thortveitite-type In2Ge2O7 (C2/m) | MACE-MPA-0 (machine-learned potential) | energy of formation -1.79 eV/atom
Sc3ON2 (Immm) | r²SCAN | colour CIELAB (L*) 48 | colour CIELAB (a*) 62 | colour CIELAB (b*) 25 | colour CIELAB (C*) 67
monoclinic Sc-Ir-Al compound Sc₂Ir₃Al₉ (#15) | r²SCAN | resistivity times mean free path along worst axis 41.4 ×10⁻¹⁶ Ω m²
triclinic RbRuHCl₆ (#2) | r2SCAN+rVV10 | field gradient Vzz (Rb) -2.03 ×10²¹ V/m² | field gradient's asymmetry (Rb) 0.95 | quadrupole coupling size (Rb) 6.56 MHz | highest NQR line (Rb) 3.74 MHz | field gradient Vzz (Ru) 15.4 ×10²¹ V/m² | field gradient's asymmetry (Ru) 0.81
NaTmW2O8 (P2/c) | an optimally tuned hybrid (remark: 4f levels left out) | computed band gap 5.64 eV
ScMo5 (Cmmm) | r²SCAN | colour CIELAB (L*) 83 | colour CIELAB (a*) 0.00 | colour CIELAB (b*) 1 | colour CIELAB (C*) 1
tetragonal Y-Ni-Pd compound Y₃NiPd₂ (#123) | r²SCAN | states at the Fermi level 0.61 per eV per atom
tetragonal SrCe(AsO₄)₂ (#82) | r2SCAN shifted to the HSE06 gap | refractive index at 589 nm (across c) 2.22 | refractive index at 589 nm (along c) 2.23
rhombohedral thallium bismuth sulfide (TlBiS₂) (#166), Bi_Tl, defect formation energy minimized over growth conditions | r2SCAN+rVV10 with HSE06 band edges | formation energy with Fermi level at valence band top (charge +2) -0.58 eV | formation energy with Fermi level at valence band top (charge +1) 0.25 eV | formation energy with Fermi level at valence band top (charge 0) 1.08 eV
monoclinic lanthanum actinium thorium phosphide (LaAc₂ThP₄) (#10) | r2SCAN+rVV10 | electrons per atom (filled shells, La 5d) 1.9 | electrons per atom (filled shells, La 4f) 0.2 | band centre from the Fermi level (filled shells, La 4f) -2.02 eV | electrons per atom (filled shells, Ac 6d) 2.0 | electrons per atom (filled shells, Ac 5f) 0.4 | band centre from the Fermi level (filled shells, Ac 5f) -3.40 eV
monoclinic calcium lanthanum titanium oxide (CaLa₂TiO₆) (#14) | HSE06 | electronic permittivity 4.36 | refractive index 2.09 | birefringence 0.046 | reflectance below the gap 0.124 | electronic polarisability 17.1 Å³ per formula unit
trigonal Nb-W-Mo compound Nb₄W₂Mo₃ (#164), (0001) plane strained biaxially by +1% | PET-OMat-S (machine-learned potential) | volume 17.0 Å³/atom